Simulation summary

Crystal; Symmetry; Functional; Result
AlAu2Ba; Pnma; r2SCAN; "unscreened Drude ħω_p 3.19 eV; lowest bare plasma energy over all polarisations 2.56 eV; lowest volume plasmon energy E_p 9.95 eV; localised surface plasmon Q factor (−ε_1/ε_2) for 633 nm light 0.40; α_s (opaque sample) 40 %; visible transmittance T_vis at a film thickness of 10 nm 33 %"
ZnBa2GeN; P2_1/m; r2SCAN+rVV10; "magnitude of C_Q(Ge) 58.3 MHz; maximum germanium nuclear quadrupole resonance (NQR) frequency 9.19 MHz; nitrogen electric field gradient (V_zz) 1.68 ×10²¹ V/m²; η_Q(N) 0.16; magnitude of C_Q(N) 0.830 MHz; maximum nitrogen nuclear quadrupole resonance (NQR) frequency 0.655 MHz"